When Na5Mn4O10 (P1) is calculated with r2SCAN+U, the cell volume is 199.3 Å³, the number of atoms in the cell is 19 and the volume per atom is 10.49 Å³.